First-principles data

Within r2SCAN, MnCoB (Pnma) is found to have a total magnetic moment of 4.52 μB per formula unit.
BeGaSiP3 (R3m) was studied in r2SCAN+rVV10, where its magnetic moment equals 0.00 μB/formula unit.
Ta2Mn7FeCd2 (Pm) was studied in HSE06 (remark: another spin order may be lower), where its total spin moment per formula unit equals 19.72 μB.
Within HISS, Sc2Mn3Sn (C2/m) (remark: another spin order may be lower) is found to have a net moment of 11.27 μB/formula unit.
Within r2SCAN, ScVO4 (Cmcm) is found to have a total spin moment of 0.00 μB per formula unit.
Zr3TiO8 (Fmm2) was studied in r2SCAN, where its net moment equals 0.00 μB/formula unit.
Within r2SCAN+rVV10, SrGeOSe2 (P212121) is found to have a magnetic moment of 0.00 μB/formula unit.
MnCu8 (I4/mmm) was studied in PBEsol+SOC (remark: not the ground state), where its net moment equals 4.00 μB/formula unit.
TiHgB (P-3m1) was studied in r2SCAN, where its magnetic moment equals 0.00 μB/formula unit.
MnFeGe (P4/nmm) was studied in r2SCAN, where its magnetic moment equals 5.48 μB per formula unit.
Cr2GeSb4O13 (P-1) was studied in r2SCAN+U, where its magnetic moment per formula unit equals 0.00 μB.
Within r2SCAN+rVV10, Li2PbPuBr8 (P-1) is found to have a magnetic moment of 4.00 μB/formula unit.
Within rVV10, MoBr2Cl2 (C2/m) (remark: other calculations of this phase find no net moment) is found to have a total spin moment of 1.00 μB per formula unit.
CaSeO4 (Pnma) was studied in r2SCAN, where its total magnetic moment equals 0.00 μB per formula unit.
Within PBEsol, SmInSn2 (P4/mmm) (remark: 4f moments left out) is found to have a total magnetic moment of 0.00 μB per formula unit.
tetragonal LaOCl (P4/nmm) was studied in r2SCAN+D4, where its net magnetic moment equals 0.00 μB per formula unit.
HfRh2Fe (P4/mmm) was studied in SCAN (remark: not the ground state), where its total spin moment equals 3.82 μB/formula unit.
L21 Ni2FeAl was studied in r2SCAN, where its magnetic moment equals 3.85 μB per formula unit.
HfTiIr2Pt4 (I4/mmm) was studied in r2SCAN, where its total spin moment equals 0.00 μB per formula unit.
Within HISS, TiAu3 (Pm-3m) (remark: another spin order may be lower) is found to have a net magnetic moment of 2.48 μB/formula unit.
ThZrB4 (P6/mmm) was studied in PBEsol, where its net magnetic moment per f.u. equals 0.00 μ_B.
Ca3CePu2N6 (C2/m) was studied in r2SCAN, where its magnetic moment equals 8.00 μB/formula unit.
Al2RuO5 (Pnna) was studied in r2SCAN, where its net magnetic moment per f.u. equals 0.00 μ_B.
Mg3Ge9B36C (R3m) was studied in r2SCAN, where its net moment equals 0.00 μB/formula unit.
FeMn3Te4 (C2/m) was studied in r2SCAN (remark: another spin order may be lower), where its magnetic moment equals 1.00 μB per formula unit.
K2MoOCl5 (I4mm) was studied in WC (remark: other calculations of this phase find no net moment), where its net magnetic moment equals 1.00 μB per formula unit.
Within r2SCAN, Sn3PF3 (R3c) is found to have a magnetic moment per formula unit of 0.00 μB.
BeB2O4 (Pc) was studied in r2SCAN, where its magnetic moment per formula unit equals 0.00 μB.
Within r2SCAN, PtIrTeSe3 (Pnma) is found to have a net magnetic moment of 0.00 μB per formula unit.
Within PBEsol+SOC, NiPt3 (P4/mmm) (remark: not the ground state) is found to have a magnetic moment per formula unit of 1.07 μB.
Ba8As5H (C2) was studied in r2SCAN, where its magnetic moment per formula unit equals 0.00 μB.
Within r2SCAN, Hg3Au2S4 (Pban) is found to have a net magnetic moment of 0.00 μB per formula unit.